DFT results

Q: What does DFT-r2SCAN give for CaCdGe (space group P4/nmm)?
A: The lowest zone-centre optic mode frequency (negative when imaginary) is 82.49 cm⁻¹.